triclinic Cu2Fe3P6TeO24 (P1, No. 1) / r2SCAN+U / density of states at the Fermi level with spin-orbit coupling 0.30 per eV per atom
rhombohedral CdInSbTe (R3m, No. 160) / Boltzmann equation in the hybrid HSE06 / off-diagonal share of the lattice thermal conductivity at 300 K in an HSE06 BTE calculation 0.77 % / κ_ph anisotropy ratio (max/min, 300 K, HSE06-BTE) 1.09 / min. principal κ_L (300 K, BTE, HSE06) 6.19 W/(m K) / HSE06 average phonon linewidth-to-frequency ratio at 300 K 1.4 % / κ_l,avg (HSE06, T = 300 K) 6.54 W/(m K)
CaLa2TiO6 (C2/m) / DFT-HSE06 / formation energy -3.4 eV/atom
triclinic C2H6N10O2 (P-1, No. 2) / HSE06+BSE / E_b^exc of the direct-exciton ground state 1.700 eV / lowest bright exciton energy 3.409 eV / BSE refractive index at 589 nm 1.872
P-3m1 Sc2C(0001) on P-4m2 InGaAs2(112) [zincblende (110)] / r2SCAN+rVV10 / shortest distance across the interface 2.69 Å / interface dipole potential -0.21 eV
chervetite (Pb2V2O7) / r2SCAN shifted to the HSE06 gap / refractive index (589 nm, 33° from c) 2.26 / index of refraction along b at a wavelength of 589 nm 2.28 / refractive index n at 49° from [100] (λ = 589 nm) 2.30
CsCl-type RhAl, -1% biaxial strain in the (111) plane / PBEsol+DMFT / long-time d-shell moment in the paramagnet (maximum over sites) 0.047 μB / maximum equal-time d-shell moment 1.117 μB / mass enhancement m*/m 1.069
hexagonal CaPtO3 (P6322, No. 182) / DFT-r2SCAN / splitting of the top two valence bands 0.00 eV
(11-20)-oriented rhombohedral MgZnO2 surface (R-3m, No. 166), MgZnO2-terminated, with MgZnO2 beneath / DFT-r2SCAN / surface energy σ 2.0 J/m^2
rhombohedral Mg2GaCr3S8 (R-3m, No. 166), at 600 K / DFT-r2SCAN / κ_L,a 5.2 W/(m K) / κ_L along b 5.2 W/(m K) / κ_L,c 4.8 W/(m K)
double perovskite La2MgHfO6 / DFT-r2SCAN / highest polar LO phonon frequency 639 1/cm
tetragonal Ru2Sn3 / DFT-r2SCAN / DOS at E_F 0.036 per eV per atom